Computed values

With r2SCAN meta-GGA, we obtain for DyCo2Ge2 [I4/mmm] a formation energy from the elements of -0.56 eV/atom.
Calculations on NbPdGe [P63mc] with r2SCAN meta-GGA yield an electronic density of states near the Fermi level (within about 0.2 eV) of 0.625 states/eV per atom, a direction-averaged ωp of 2.763 eV, an in-plane Drude plasma frequency of 2.345 eV, a Drude plasma energy ħω_p along the c axis of 3.451 eV, a directionally averaged resistivity–mean free path product of 19.12 10⁻¹⁶ Ω m² and a basal-plane ρλ of 25.62 10⁻¹⁶ Ω m².
With r2SCAN+rVV10, we obtain for C2/m MgV2O6(001) on P63/mmc MoSe2(0001) a work per unit area to separate the interface into two free surfaces of 0.239 J/m2, a shortest interfacial contact distance of 3.14 angstrom and a dipole potential step across the interface of -0.0407 eV.
Calculations on CsPb(CO3)F [P-6m2] with r2SCAN shifted to the HSE06 gap yield a long-wavelength refractive index of 1.79, an electronic dielectric constant of 3.19, a refractive index at 589 nm of 1.82, an optical birefringence (λ → ∞) of 0.121, a birefringence at 589 nm of 0.129 and an Abbe number Vd of 30.
With DFT (PBEsol), we obtain for LiAsSe2 [R3m] (remark: doubtful) a static relative permittivity of 81.1.
With r2SCAN+D4, we obtain for AuI [Cmcm] a calculated VBM–CBM gap of 1.79 eV.
Calculations on C7H3Cl2NO4 [P-1] with r2SCAN+rVV10 shifted to the HSE06 gap yield a long-wavelength refractive index of 1.80, an electronic dielectric constant of 3.25, a refractive index at 589 nm of 1.86, an optical birefringence (λ → ∞) of 0.438, a birefringence at 589 nm of 0.497 and an Abbe number Vd of 17.
Calculations on Na2RuBr6 [R-3] with HSE06 hybrid DFT (remark: doubtful) yield a calculated VBM–CBM gap of 1.50 eV.
Calculations on cesium europium trichloride [Pm-3m] with r2SCAN+rVV10 yield an electron effective mass of 0.41 m_0.
Calculations on YMgScS4 [Imma] with r2SCAN meta-GGA yield a ratio of bulk to shear moduli (K/G) of 2.50, a longitudinal sound velocity of 6.06 km/s, a vt of 3.09 km/s, a vm of 3.47 km/s, a Debye temperature θD of 362 K and an amorphous limit of the lattice thermal conductivity of 0.84 W/(m·K).
Calculations on electron transport in NASICON-type silver zirconium phosphate with HSE06 with spin–orbit coupling (remark: The electrons are so heavy that they may hop rather than move in bands, which the calculation assumes) yield a (S²σ/τ)_max at T = 300 K of 7.9 ×10¹⁰ W/(m K² s), a (S²σ/τ)_max at T = 600 K of 9.0 ×10¹⁰ W/(m K² s) and a (S²σ/τ)_max at T = 900 K of 10 ×10¹⁰ W/(m K² s).
Calculations on electron transport in BiInO4 [P2/c] with HSE06 with spin–orbit coupling yield a thermoelectric power (TEP) at 300 K with doping of 1e+18 per cubic centimetre of -267 uV/K, a thermoelectric power (TEP) at 300 K with doping of 1e+19 per cubic centimetre of -102 uV/K and a thermoelectric power (TEP) at 300 K with doping of 1e+20 per cubic centimetre of -26 uV/K.
With r2SCAN meta-GGA, we obtain for Mg5AuZn2 [I4/mcm] an avg. Bader vol. (Mg) of 7.6 Å^3, an avg. Bader vol. (Au) of 48.7 Å^3 and an avg. Bader vol. (Zn) of 32.9 Å^3.
With r2SCAN with HSE06 band edges, we obtain for a tantalum self-interstitial (Ta(i)) in Sr2TaN3 [C2/c] (at the chemical potential limit most favorable to the defect) a charge-state +5 formation energy (EF at the VB maximum) of -4.82 eV, a charge-state +4 formation energy (EF at the VB maximum) of -3.16 eV, a charge-state +3 formation energy (EF at the VB maximum) of -2.42 eV, a charge-state +2 formation energy (EF at the VB maximum) of -0.51 eV, a charge-state +1 formation energy (EF at the VB maximum) of 1.44 eV and a charge-state 0 formation energy (EF at the VB maximum) of 3.83 eV.
Calculations on TbVO4 [I41/amd] with DFT-LDA yield a formation energy from the elements of -3.35 eV/atom.
Calculations on ordered In1.5Al0.5NAs [C2] with HSEsol+SOC yield a cell volume per atom of 18.9 A^3/atom.